Computed values

Task: estimate the r²SCAN+rVV10 result for triclinic BaO₁₂Sc₂Se₄ [P-1].
Answer: cell volume (Z = 1) 292.8 Å³ and volume per atom 15.41 Å³

Task: estimate the GGA-PBEsol result for TiMoCN [P31m].
Answer: cell volume (12 atoms) 127.3 Å³ and volume per atom 10.60 Å³

Q: What does GGA-PBEsol give for AlB2-type scandium diboride [P6/mmm]?
A: The cell volume (Z = 1) is 29.57 Å³.

Task: estimate the MS2 result for tetragonal Ba₂Br₂FH [P-4m2].
Answer: cell volume (6 atoms) 151.1 Å³

Q: What does r²SCAN give for monoclinic Ba₂MnO₈P₂ [C2/m]?
A: The cell volume (26 atoms) is 428.2 Å³ and the volume per atom is 16.47 Å³.

Q: What does PET-MAD-S 1.6+D3(BJ) (machine-learned potential) give for In2SbBi [I-42d]?
A: The cell volume (Z = 4) is 575.7 Å³.

Q: What does rev-vdW-DF2 give for monoclinic NbP₂ (niobium diphosphide) [C2/m]?
A: The cell volume is 193.5 Å³ and the number of formula units Z is 4.

Task: estimate the GGA-PBE result for trigonal AlAsInP [P3m1].
Answer: cell volume 99.55 Å³, number of formula units Z 1 and volume per atom 24.89 Å³

Q: What does r²SCAN give for SrCdAsH [P63mc]?
A: The cell volume is 177.6 Å³, the number of formula units Z is 2 and the volume per atom is 22.20 Å³.

Q: What does r²SCAN+U+rVV10 give for Y2CoSnO6 [P21/m]?
A: The cell volume (Z = 4) is 476.0 Å³.

Q: What does r²SCAN+rVV10 give for triclinic Ag₄MnO₃S [P1]?
A: The cell volume (Z = 7) is 923.6 Å³.

Q: What does GGA-PBEsol give for BaRuIrO6 [P312]?
A: The cell volume (Z = 1) is 132.7 Å³.

Q: What does r²SCAN give for orthorhombic Co₆Sc₃Ti₂Zr [Cmmm] (remark: doubtful)?
A: The cell volume (Z = 2) is 359.3 Å³.

Q: What does r²SCAN give for fergusonite lutetium orthotantalate [C2/c]?
A: The cell volume (24 atoms) is 286.0 Å³.

Q: What does r²SCAN give for monoclinic CuO₈Ta₃ [P2₁/c]?
A: The cell volume (Z = 4) is 557.8 Å³.

Q: What does GAM give for monoclinic Ca₂N₂P₂SnZr [P2/m]?
A: The cell volume (8 atoms) is 146.6 Å³.

Q: What does LDA give for monoclinic Au₂BaSn₂ [P2₁/m]?
A: The cell volume is 251.5 Å³ and the number of atoms in the cell is 10.

Q: What does LDA give for TiS2 [R3m]?
A: The cell volume (hexagonal axes) is 157.2 Å³ and the number of atoms in the cell is 9.

Task: estimate the PET-OMat-S (machine-learned potential) result for tetragonal CoGe₃Ni₂Si₃ [I-4m2].
Answer: cell volume 256.1 Å³, number of formula units Z 2 and volume per atom 14.23 Å³

Task: estimate the r²SCAN result for monoclinic Cd₃Se₃TeZn [Cm].
Answer: cell volume 459.8 Å³ and number of atoms in the cell 16

Task: estimate the r²SCAN result for TiNi2Ga2 [P-3m1].
Answer: cell volume 69.70 Å³ and number of atoms in the cell 5

Q: What does r²SCAN give for Ba4Pt3Ag [Pmm2]?
A: The cell volume (8 atoms) is 247.4 Å³.

Task: estimate the rigid-ion Morse (force field) result for tetragonal CaO₄Zn₃ [P-4m2].
Answer: cell volume 104.6 Å³ and number of formula units Z 1

Q: What does r²SCAN give for Nb2CrMn [Fm-3m]?
A: The cell volume (16 atoms) is 230.9 Å³.

Task: estimate the rVV10 result for tetragonal C₂FeY [P4/nmm].
Answer: cell volume (Z = 2) 93.99 Å³

Task: estimate the GGA-PBE result for Pu2C3-type dilanthanum tricarbide.
Answer: cell volume 685.5 Å³ and number of atoms in the cell 40

Task: estimate the GGA-PBE result for hexagonal PtSi (platinum monosilicide) [P6₃mc].
Answer: cell volume (Z = 2) 78.38 Å³

Q: What does GGA-PBEsol give for rhombohedral CTiV [R-3m]?
A: The cell volume (hexagonal axes) is 211.1 Å³, the number of atoms in the cell is 18 and the volume per atom is 11.73 Å³.

Task: estimate the vdW-DF3-opt2 result for hexagonal C₈Y [P6/mmm].
Answer: cell volume 93.58 Å³, number of atoms in the cell 9 and volume per atom 10.40 Å³

Task: estimate the HSE06 result for cubic BiIn₄Pd₄Sb₃ [P-43m].
Answer: cell volume (Z = 1) 275.2 Å³

Q: What does GGA-PBEsol give for monoclinic Al₄GaN₂P₄Sb [Cm]?
A: The cell volume (Z = 2) is 426.4 Å³.

Task: estimate the SCAN result for hexagonal In₂Mg₆Rh [P-62m].
Answer: cell volume 182.4 Å³ and number of atoms in the cell 9